First-principles data

Within HSE12s, the Ti-V-Cr compound Ti2V3Cr in No. 166 is found to have a cell volume (hexagonal axes, 18 atoms) of 255.0 Å³.